InGa3Sb4 [P-43m]
functional: r²SCAN+rVV10
field gradient's asymmetry (Sb): 0.00
quadrupole coupling size (Sb): 55.4 MHz
highest NQR line (Sb): 16.6 MHz

HfIr2Pd [P4/mmm]
functional: DFT-r2SCAN
field gradient's asymmetry (Hf): 0.00
field gradient Vzz (Pd): -2.28 ×10²¹ V/m²
field gradient's asymmetry (Pd): 0.00